Simulation summary

According to r2SCAN, Ti3NiPd2Ge3 (space group Amm2) (+1.5% uniaxial strain along [100]) has a lowest zone-center optical phonon frequency (negative if imaginary) of 84.46 cm⁻¹.

At the HSE06 level, Y6WO12 (space group R-3) (+1.2% axial strain in the [0001] direction) shows a lowest zone-center optical phonon frequency (negative if imaginary) of 112.0 cm⁻¹.

According to PBEsol, cinnabar cadmium telluride (space group P3121) has a lowest zone-center optical phonon frequency (negative if imaginary) of 15.49 cm⁻¹.

According to HISS, B11 TiAu has a lowest zone-center optical phonon frequency (negative if imaginary) of 110.1 cm⁻¹.

At the PBEsol level, SnSi3 (space group Imm2) (+1.6% axial strain in the [001] direction) shows a lowest zone-center optical phonon frequency (negative if imaginary) of 41.79 cm⁻¹.

According to PBEsol, Cu2Sn2AsBiSb2 (space group C2) has a lowest zone-center optical phonon frequency (negative if imaginary) of 35.63 cm⁻¹.

According to PBEsol, CaHOBr (space group P63mc) has a lowest zone-center optical phonon frequency (negative if imaginary) of 48.63 cm⁻¹, an orientationally averaged electronic relative permittivity ε_r,∞ of 3.338, a polarization-averaged long-wavelength refractive index of 1.827 and a refractive index difference n_e − n_o of -0.017.

At the HSE06 level, Ta3W2Co (space group P4/mmm) (at the lattice parameters of Ta3W2Mo) shows a lowest zone-center optical phonon frequency (negative if imaginary) of 61.89 cm⁻¹.

At the PET-MAD-S 1.6 (machine-learned potential) level, Rb5BrI4 (space group I4/mmm) shows a lowest zone-center optical phonon frequency (negative if imaginary) of 17.65 cm⁻¹.

At the PBEsol level, ZrTaRh2 (space group P4/mmm) shows a lowest zone-center optical phonon frequency (negative if imaginary) of 99.85 cm⁻¹.

At the r2SCAN level, CuSO4 (space group I-4) (remark: doubtful: the cells may be in different spin or electronic states, so their differences needn't come from the stated change) shows a lowest zone-center optical phonon frequency (negative if imaginary) of 119.0 cm⁻¹.

At the HSE12s level, MnCuCoAl (space group F-43m) shows a lowest zone-center optical phonon frequency (negative if imaginary) of 169.9 cm⁻¹.

According to SevenNet-l3i5 (machine-learned potential), B1 scandium monoselenide (+1.5% biaxial (110) strain at constant perpendicular cell length) has a lowest zone-center optical phonon frequency (negative if imaginary) of 209.5 cm⁻¹.

At the r2SCAN level, MnPd2Pb (space group Fm-3m) shows a lowest zone-center optical phonon frequency (negative if imaginary) of 90.42 cm⁻¹.

According to PET-OMat-S (machine-learned potential), NbTiGeSi3 (space group C2) has a lowest zone-center optical phonon frequency (negative if imaginary) of 149.7 cm⁻¹.

At the r2SCAN level, SrCaLaTaO6 (space group Cm) shows a lowest zone-center optical phonon frequency (negative if imaginary) of 13.84 cm⁻¹.

At the PET-OMat-S (machine-learned potential) level, InGaAsP (space group P-4m2) shows a lowest zone-center optical phonon frequency (negative if imaginary) of 51.25 cm⁻¹.

According to PET-OMat-S (machine-learned potential), Ni7Cu (space group Fm-3m) has a lowest zone-center optical phonon frequency (negative if imaginary) of 142.7 cm⁻¹.

At the PET-OMat-S (machine-learned potential) level, In2PAs (space group R-3m) shows a lowest zone-center optical phonon frequency (negative if imaginary) of 34.59 cm⁻¹, a mean phonon thermal conductivity κ_ph at a temperature of 300 K of 13.48 W m-1 K-1, an in-plane (⊥ c) lattice thermal conductivity at 300 K of 13.93 W m-1 K-1, a c-axis lattice thermal conductivity at 300 K of 12.60 W m-1 K-1 and an average lattice thermal conductivity of the isotopically pure crystal at 300 K of 13.51 W m-1 K-1.

At the r2SCAN level, IrSnS (space group P21/c) shows a lowest zone-center optical phonon frequency (negative if imaginary) of 93.82 cm⁻¹.

At the PBEsol level, Ir2CuZn (space group P4mm) (-1.5% axial strain in the [100] direction) shows a lowest zone-center optical phonon frequency (negative if imaginary) of 107.2 cm⁻¹.

At the PBEsol level, pyrochlore-type scandium disilicate (-3% (111) biaxial strain) (remark: doubtful: two programs disagree under PBEsol) shows a lowest zone-center optical phonon frequency (negative if imaginary) of -63.66 cm⁻¹.

At the r2SCAN level, famatinite (Cu3SbS4) (+2.4% (100) biaxial strain) shows a lowest zone-center optical phonon frequency (negative if imaginary) of 74.17 cm⁻¹.

According to PBEsol, AgCuAl6 (space group Cmmm) has a lowest zone-center optical phonon frequency (negative if imaginary) of 82.06 cm⁻¹, an electron-phonon coupling parameter of 0.370 and an electron MFP at 300 K of 16.71 nm.

According to HSE06, MgCuF4 (space group P21/c) has a lowest zone-center optical phonon frequency (negative if imaginary) of 88.77 cm⁻¹.

According to r2SCAN, PbSn5Se6 (space group C2/m) ([001]–[010] shear strain: +1.2%) has a lowest zone-center optical phonon frequency (negative if imaginary) of -51.98 cm⁻¹.

At the EAM (force field) level, Ti3Mo2 (space group R-3m) (+2% biaxial (0001) strain at constant perpendicular cell length) shows a lowest zone-center optical phonon frequency (negative if imaginary) of 160.9 cm⁻¹.

At the optB88-vdW level, HgHI (space group P1) shows a lowest zone-center optical phonon frequency (negative if imaginary) of -49.40 cm⁻¹.

According to r2SCAN, NbW2Si6 (space group C222) has a lowest zone-center optical phonon frequency (negative if imaginary) of 154.3 cm⁻¹.

At the r2SCAN level, Cu2Sb-type MnAlGe (space group P4/nmm) (+2% biaxial strain in the (110) plane) shows a lowest zone-center optical phonon frequency (negative if imaginary) of 116.7 cm⁻¹.

At the PBEsol level, L12 niobium trialuminide shows a lowest zone-center optical phonon frequency (negative if imaginary) of 215.4 cm⁻¹.

At the PBEsol level, KBrCl2 (space group P63/mmc) (at the lattice parameters of RbBrCl2) shows a lowest zone-center optical phonon frequency (negative if imaginary) of 16.84 cm⁻¹, an orientationally averaged electronic relative permittivity ε_r,∞ of 2.449, a polarization-averaged long-wavelength refractive index of 1.565 and a refractive index difference n_e − n_o of 0.518.